DFT results

crystal  symmetry  method  remark  conventional cell volume [Å³]  number of atoms in the cell
monoclinic B5 Cd1 K3 O10  P21/c  RPBE  it relaxed far from the starting structure  1209  76